First-principles data

compound & space group & method & result \\
\hline
Ca2Al4Se3S5 & #1 & LDA & unit cell volume 305.7 Å³; number of formula units Z 1 \\
C18H14FNO3S & #2 & r²SCAN+rVV10 & unit cell volume 756.2 Å³; number of atoms in the cell 76; volume per atom 9.950 Å³ \\